Calculated properties

crystal	space group	method	result
trigonal HfCoAs2	P-3m1	r2SCAN	volume of the conventional unit cell 67.92 Å³; number of formula units Z 1
orthorhombic HfTiAu8Zn6	Cmmm	PBEsol	volume of the conventional unit cell 509.3 Å³; number of atoms in the cell 32; volume per atom 15.92 Å³